crystal  method  remark  result
hexagonal niobium nitride (10-11)/rhombohedral bismuth telluride (0001) interface  r2SCAN+rVV10  this method failed a lab check: work of separation  work of separation 1.80 J/m²
F-43m GaAs(110) on Pca21 HfO2(110)  r2SCAN+rVV10  -  work of separation 0.848 J/m²; shortest distance across 1.85 Å; interface dipole 1.90 eV
orthorhombic yttrium scandate (100)/orthorhombic gadolinium scandate (100) interface  r2SCAN+rVV10  -  work of separation 3.26 J/m²; shortest distance across 2.09 Å; interface dipole 0.00 eV
orthorhombic YGe(001)/cubic silver chloride (100) interface  r2SCAN+rVV10  this method failed a lab check: work of separation  work of separation 1.70 J/m²
tetragonal SrZnF4(112)/tetragonal Ba2ZrS4(110) interface  r2SCAN+rVV10  -  work of separation 1.00 J/m²; shortest distance across 2.11 Å; interface dipole -0.36 eV
cubic LaPd3(100)/cubic YNiSb(100) interface  r2SCAN+rVV10  this method failed a lab check: work of separation  work of separation 2.77 J/m²
nickel(111)/TiAl-terminated Ti3AlN(111) (antiperovskite type)  r2SCAN+rVV10  this method failed its lab check  work of separation 5.19 J/m²; work of adhesion (at most twice the metal's surface energy) 4.94 J/m²; contact angle 0 degrees
cubic MgAu(100)/tetragonal tribarium silicate (001) interface  r2SCAN+rVV10  this method failed a lab check: work of separation  work of separation 0.938 J/m²
R-3m Ba3Nb2O8(0001) on Pmc21 AlInN2(100) [wurtzite (11-20)]  r2SCAN+rVV10  -  work of separation 0.92 J/m²; shortest distance across 1.85 Å; interface dipole -3.51 eV
cubic LaMg3(110)/cubic indium oxide (110) interface  r2SCAN+rVV10  this method failed a lab check: work of separation  work of separation 3.04 J/m²
orthorhombic TaNi3(010)/cubic vanadium(110) interface  r2SCAN+rVV10  -  work of separation 5.49 J/m²; shortest distance across 2.35 Å; contact potential -0.205 eV
orthorhombic RbO(001)/cubic germanium telluride (110) interface  r2SCAN+rVV10  -  work of separation 0.44 J/m²; shortest distance across 3.79 Å; interface dipole -2.85 eV